Calculated properties

Calculations on HfMn2Sb2 (I4/mmm) with HSEsol yield a lowest zone-centre optic mode frequency (negative when imaginary) of 69.50 cm-1. With PBEsol+DMFT, we obtain for LiNbIrAl (P4/nmm) a largest long-lived d-shell local moment in the paramagnetic state of 0.087 Bohr magnetons, a largest instantaneous d-shell magnetic moment of 1.737 Bohr magnetons and a quasi-particle mass in units of the bare band mass of 1.058. With r2SCAN, by a search for non-collinear orders, we obtain for CsFeO2 (P2_1) a net magnetisation with non-collinear spins allowed of 0.00 μB per formula unit. Calculations on InZrTaO6 (P-31c) with r2SCAN yield a Bader volume averaged over In sites of 12.1 Å^3, a Bader volume averaged over Zr sites of 10.1 Å^3, a Bader volume averaged over Ta sites of 9.0 Å^3 and a Bader volume averaged over O sites of 13.4 Å^3. Calculations on scandium orthovanadate (Cmcm) (calculated at 600 K) with r2SCAN yield a median heat-carrier MFP of 12 nm, a median velocity of the phonons responsible for heat conduction of 3.4 km/s and a thermal-conductivity-weighted median phonon lifetime of 3.5 ps. Calculations on FeTe2O5Br (P21/c) with r2SCANh yield a calculated direct gap Eg^dir of 2.62 eV. Calculations on amorphous W55B40Ta5 alloy with r2SCAN (remark: a learned potential made the glass; this method failed its lab check) yield a total thermal conductivity (T = 100 K) of 1.85 W/(m K), a total thermal conductivity (T = 150 K) of 2.62 W/(m K), a total thermal conductivity (T = 200 K) of 3.35 W/(m K), a total thermal conductivity (T = 250 K) of 4.07 W/(m K), a total thermal conductivity (T = 400 K) of 6.23 W/(m K) and a total thermal conductivity (T = 500 K) of 7.69 W/(m K). Calculations on Ca3Ni4In7 (C2/m) with r2SCAN yield a Bader volume averaged over Ca sites of 14.3 Å^3, a Bader volume averaged over Ni sites of 19.4 Å^3 and a Bader volume averaged over In sites of 24.3 Å^3. Calculations on Ti2RhCu3 (Fddd) with r2SCAN yield a Bader volume averaged over Ti sites of 10.0 Å^3, a Bader volume averaged over Rh sites of 19.6 Å^3 and a Bader volume averaged over Cu sites of 13.7 Å^3. With r2SCAN+U+rVV10, we obtain for LiMnIn2Br5 (Cmc21) a hull distance of 30 meV atom⁻¹ and a crystal density of 4.45 g/cm3. With r2SCAN+rVV10, we obtain for Rb2BiNpS4 (P2/m) a mh* (∥ b) of 4.3 m₀. With r2SCAN, we obtain for ZrPdAl (P6_3/mmc) a L* value of 79, an a* value of 2, a CIELAB b* of 0.00 and a C*ab of 2. With r2SCAN+rVV10, we obtain for a-SiO2-K2O-P2O5 (molar ratio 66.7:16.7:16.7) (remark: a learned potential made the glass) a volumetric mass density of 2.31 g/cm3. Calculations on PZT 80/20 (P1) with HSE06 yield a calculated E_gap of 3.92 eV. With r2SCAN with HSE06 band edges, we obtain for Si(111) covered by Ca5Ge3 an electron injection barrier of 0.71 eV and a hole injection barrier of 0.41 eV. With r2SCAN, we obtain for alpha-CdSO4 (Pmn21) a piezoelectric stress coefficient e33 maximized over crystal orientation of 1.16 C/m2, a maximum longitudinal piezoelectric strain coefficient of 21.6 pC/N, a largest piezoelectric shear constant d of 37.6 pC/N, an absolute value of the hydrostatic piezoelectric modulus dh of 17.4 pC/N, a maximum longitudinal piezoelectric voltage coefficient g33* of 163 mV m/N and a largest squared electromechanical coupling coefficient for thickness vibration of 15.8 %. Calculations on substitutional oxygen on the selenium site (OSe) in Rb2Se2 (P-62m) (atomic position 2e: 0, 0, 0.3) with r2SCAN+rVV10 with HSE06 band edges yield a ZPL (e⁻ capture at q = +1) of 1.27 eV, a relaxation energy E_rel (electron capture, initial charge +1) of 0.69 eV, a luminescence peak if a centre of charge +1 captures an electron radiatively of 0.58 eV and an emission FWHM at room temperature for electron capture in charge state +1 of 0.48 eV. Calculations on VNi9Sb2 (P4/mmm) with r2SCAN yield a ρλ product along the least favorable axis of 51.5 ×10⁻¹⁶ Ω m². With r2SCAN, we obtain for TaNbGe (Pnma) a Bader volume averaged over Ta sites of 16.4 Å^3, a Bader volume averaged over Nb sites of 16.1 Å^3 and a Bader volume averaged over Ge sites of 18.6 Å^3. With PBEsol, we obtain for hexagonal zirconium(II) oxide ((0001) plane strained biaxially by +1.5%) a density of electronic states g(E) within roughly 0.2 eV on either side of the Fermi level of 0.070 states/eV per atom, an energy difference ΔE with respect to the unstrained lattice of 5.728 meV atom⁻¹ and an average in-plane stress (tensile positive) of 4.712 GPa. Calculations on the (10-2) Cs13LiMgGe16 surface (P2_1/c) with r2SCAN yield a surface energy of 0.28 J m-2. With r2SCAN+rVV10, we obtain for the (11-20) GaSCl surface (P3m1) a surface energy of 0.48 J m-2. With r2SCAN, we obtain for Y2MnAl3 (P6_3/mmc) an average volume per atom of 20.1 Å³/atom. Calculations on the (10-14) surface of MgPdO3 (R3c) (ending in O over O and Pd, from the bulk band edges) with r2SCAN yield a surface ionization potential (IP) of 8.17 eV. Calculations on the (110) SnGe7B24 surface (Cm) with r2SCAN (remark: may be polar) yield a surface energy of 2.14 J m-2. Calculations on Ba2IClF2 (P4mm) with r2SCAN shifted to the HSE06 gap+SOC yield a photon energy at which the direct absorption coefficient reaches 1 μm⁻¹ of 5.50 eV, a calculated E_onset − Eg of 0.21 eV, a photon energy at which the direct absorption coefficient reaches 10 μm⁻¹ of 6.40 eV, an α_direct at λ = 589 nm of 0.00 per μm and a maximum theoretical PV efficiency for a 0.5-micrometer-thick absorber (direct absorption only) of 0.0 %. With r2SCAN, we obtain for CuAl2AsSe2 (I-4m2) a Cu root mean square displacement (1D RMSD) at 0 K of 0.054 Å, an Al root mean square displacement (1D RMSD) at 0 K of 0.052 Å, an As root mean square displacement (1D RMSD) at 0 K of 0.041 Å and a Se root mean square displacement (1D RMSD) at 0 K of 0.042 Å. With r2SCAN, we obtain for the (100) Ga2Al3P5 surface (C2) (thickness t = 8.6 Å) a surface ionization potential (IP) of 5.41 eV. Calculations on BaTa2O3(AsO4)2 (R-3m) with r2SCAN (remark: has imaginary modes; without LO-TO splitting) yield a highest Γ-point phonon frequency of 1067 cm-1. Calculations on YMnGa2 (Cmcm) with r2SCAN yield a ρλ product along the least favorable axis of 24.6 ×10⁻¹⁶ Ω m² and a spin polarization P of the electric current of 0.0 %. Calculations on Ca2Ge2PAs3 (C2) with HSE06 yield an average volume per atom of 25.1 Å³/atom. Calculations on In2Zr3Te6 (C2/m) with r2SCAN+rVV10 yield an unscreened plasma energy of the conduction electrons of 2.63 eV, a lowest bare plasma energy over all polarisations of 1.07 eV, a lowest plasmon excitation energy of 0.79 eV, an above-plasmon transparency window width of 0.00 eV, an αs (opaque sample) of 60 % and a visible transmittance T_vis at a film thickness of 10 nm of 41 %.